DFT results

Within PET-MAD-S 1.6 (machine-learned potential), Hf2S3Se (Pm) (remark: doubtful: it includes the strain energy of another functional's geometry) is found to have a formation energy from the elements of -1.76 eV/atom.